HSE06 gives an In_Au center in Au2Sr3 (R-3) (1 of 12 replaced) a substitution energy of 0.91 eV.
PBEsol predicts that a La_Ba center (13-fold site) in GaBa5Si2 (Fmmm) (1 of 20 replaced) has a substitution energy of -0.14 eV.
SG4 gives a Ta_Ti center (3-fold site) in Al2Ti3Hf2C3 (R-3m) (1 of 12 replaced) (remark: doubtful: it includes the strain energy of another functional's geometry) a substitution energy of 0.04 eV.
PBEsol predicts that a Fe_Ir center in Sn7Ir3 (Im-3m) (1 of 12 replaced) has a substitution energy of 0.70 eV.
PET-OMat-S (machine-learned potential) gives a N_C center (site 3 of 3) in AlRuTi5C3 (R3m) (1 of 12 replaced) a substitution energy of -2.03 eV.
WC predicts that a S_N center (site 1 of 4) in ordered Hf0.5Ti2.5N2O3 (Cm) (1 of 12 replaced) (remark: doubtful: it includes the strain energy of another functional's geometry) has a substitution energy of 1.40 eV.
LDA gives a Ga_Zn center (next to 10 Zn) in Zn11NiMg (P-1) (1 of 22 replaced) (remark: doubtful: it includes the strain energy of another functional's geometry) a substitution energy of 0.27 eV.
PBEsol gives Ni substituting for Al (next to 9 Al and 3 Mo) in MoAl5 (R-3c) (1 in 40) (remark: doubtful) a substitution energy of -0.32 eV.
PET-OMat-S (machine-learned potential) predicts that Bi substituting for Ta (6-fold site) in TaN (P-62m) (1 in 18) has a substitution energy of 7.06 eV.
HSE06 predicts that a Zn_Cu center (site 3 of 3) in Cu2C3S3 (P-1) (1 of 8 replaced) (remark: doubtful: it includes the strain energy of another functional's geometry) has a substitution energy of -0.63 eV.
HSE06 predicts that a Pd_Ni center in NiCo2B (C2) (1 of 8 replaced) (remark: doubtful: it includes the strain energy of another functional's geometry) has a substitution energy of 0.25 eV.
PET-OMAD-S (machine-learned potential) gives a Li_Cu center in Al6Cu2Ru (P-3m1) (1 of 8 replaced) a substitution energy of 1.08 eV.